DFT results

Compound & Space group & Functional & Result \\
\hline
zinc-blende ZnS & F-43m & WC & cell volume V (Z = 4) 154.5 Å³ \\
TaNb₂Ge₂ & P4/mbm & r²SCAN & unit cell volume 166.2 Å³; number of formula units Z 2 \\